Cs2BiInCl6 (Fm-3m) was studied in r2SCAN meta-GGA, where its unit-cell volume (40 atoms) equals 1452 Å³.